crystal; space group; case; functional; remark; result
palmierite (K2PbS2O8); -; -; MACE-MPA-0 (machine-learned potential); -; formation energy per atom -1.9 eV atom⁻¹
AuV2O6; No. 2; -; r2SCAN+U; -; "V_zz(V) 1.71 ×10²¹ V/m²; EFG asymmetry parameter η at the V site 0.63; size of the V NMR quadrupolar coupling C_Q 2.15 MHz; frequency of the uppermost V NQR line 0.441 MHz"
Mg2HgCdS4; No. 121; In substituting for Cd (In_{Cd}), in the growth that favours it most; r2SCAN with HSE06 band edges; -; "energy of formation for net charge +1 with the electron chemical potential at the VBM -1.55 eV; energy of formation for net charge 0 with the electron chemical potential at the VBM 1.00 eV"
AgPF6; Fm-3m; -; hybrid DFT (HSE06); -; theoretical E_g 5.5 eV
P-4m2 HgCdTe2(001) [zincblende (100)]/R-3m NaScO2(10-14); -; -; r2SCAN+rVV10; -; "work per unit area to separate the interface into two free surfaces 0.45 J/m²; minimum interfacial distance 2.48 angstrom; interface dipole barrier 1.03 eV"
AgInS2; No. 33; -; HSE06 with spin–orbit coupling; -; Seebeck coefficient α at 900 K without doping -705 uV/K
Sc2Ru5SiB2; No. 127; -; DFT (r2SCAN); -; bulk modulus K 240 GPa
KPu2O7; No. 65; -; DFT (r2SCAN); -; density of states at the Fermi energy including spin-orbit interaction 0.26 per eV per atom
Y2Ni4CuAs3; No. 115; -; DFT (r2SCAN); -; "450 nm reflectance 43 %; 550 nm reflectance 43 %; 633 nm reflectance 47 %; 650 nm reflectance 50 %"
Zr3NiAl2N; Fd-3m; -; DFT (r2SCAN); -; "real dielectric function ε_1(633 nm) 3.9; Im(ε) at 633 nm 20"
Nb2NiGe2; No. 12; (100) facet, 8.6 Å film; HSE12s; -; mean density of states in a window of roughly ±0.2 eV centred on E_F 0.417 states/eV per atom
YAG (Y3Al5O12); Ia-3d; Cr on Y's site; r2SCAN with HSE06 band edges; further charges may be stable; "(2+/+) defect level above the top of the valence band 0.43 eV; (2+/+) defect level below the bottom of the conduction band 5.82 eV; (+/0) defect level above the top of the valence band 1.68 eV; (+/0) defect level below the bottom of the conduction band 4.58 eV; (0/−) defect level above the top of the valence band 4.25 eV; (0/−) defect level below the bottom of the conduction band 2.00 eV"